InLaOSe2 (P4/nmm, No. 129) by HSE06 -> volume of the conventional unit cell 229.3 Å³, number of formula units Z 2
Rh4Ta3V (I4/mmm, No. 139) by r²SCAN -> volume of the conventional unit cell (16 atoms) 241.7 Å³, volume per atom 15.11 Å³
AgI4Li2Na (I-42m, No. 121) by WC -> volume of the conventional unit cell (16 atoms) 561.2 Å³, volume per atom 35.08 Å³
LiZnP (F-43m) by GGA-PBEsol -> volume of the conventional unit cell 181.7 Å³, number of formula units Z 4